Computed values

At the r2SCAN level, Sc2TiPt9 (P4/mmm, tetragonal) shows an electrons per atom (filled shells, Sc 3d) of 1.8, a band centre from the Fermi level (filled shells, Sc 3d) of -3.17 eV, an electrons per atom (filled shells, Ti 3d) of 2.7, a band centre from the Fermi level (filled shells, Ti 3d) of -3.02 eV, an electrons per atom (filled shells, Pt 5d) of 8.9 and a band centre from the Fermi level (filled shells, Pt 5d) of -3.54 eV.
According to r2SCAN, ThCr4Al8 (I4/mmm, tetragonal) has an electrons per atom (filled shells, Th 6d) of 3.1, a band centre from the Fermi level (filled shells, Th 6d) of -2.82 eV, an electrons per atom (filled shells, Th 5f) of 0.5, a band centre from the Fermi level (filled shells, Th 5f) of -1.79 eV, an electrons per atom (filled shells, Cr 3d) of 5.1 and a band centre from the Fermi level (filled shells, Cr 3d) of -2.53 eV.